According to GGA-PBEsol, intermetallic KMg4Bi3 (R-3m) has a volume of the unit cell (hexagonal axes, Z = 3) of 761.2 Å³ and a volume per atom of 31.72 Å³.
At the PET-OMAD-S (machine-learned potential) level, MoO8PbTl2W (R3m) shows a unit cell volume (hexagonal axes) of 677.4 Å³ and a number of formula units Z of 3.
At the r²SCAN level, intermetallic Fe7Co8Sn (R-3m) shows a unit cell volume (hexagonal axes, 48 atoms) of 572.6 Å³.
At the r²SCAN level, NaBe4Sb3 (sodium beryllium antimonide) (R-3m) shows a unit cell volume (hexagonal axes) of 488.2 Å³ and a number of atoms in the cell of 24.
According to GGA-PBEsol, intermetallic RuCu (P-6m2) has a volume of the unit cell of 25.30 Å³, a number of atoms in the cell of 2 and a volume per atom of 12.65 Å³.
At the r²SCAN level, AlSnS2 (aluminum tin sulfide) (I4/mcm) shows a cell volume of 381.0 Å³ and a number of formula units Z of 4.
At the MS-B86bl level, C2Pd6Si (P-6) shows a unit cell volume (Z = 1) of 113.8 Å³ and a volume per atom of 12.65 Å³.
At the r²SCAN level, intermetallic Pr6Pt4Sn3 (I4/mcm) shows a unit cell volume of 1406 Å³, a number of formula units Z of 4 and a volume per atom of 27.03 Å³.
According to PET-OMAD-S (machine-learned potential), BBrO3Pb2 (P321) has a volume of the conventional unit cell (Z = 1) of 142.9 Å³.
At the r²SCAN level, La2Ni4RhSi3 (lanthanum nickel rhodium silicide) (P-4m2) shows a volume of the conventional unit cell (10 atoms) of 162.2 Å³ and a volume per atom of 16.22 Å³.
At the r²SCAN level, intermetallic Zr2Nb2AlGa (P4/nmm) shows a unit cell volume of 230.1 Å³ and a number of formula units Z of 2.
At the r²SCAN level, As2In4PSb (Cm) shows a unit-cell volume of 470.1 Å³ and a number of formula units Z of 2.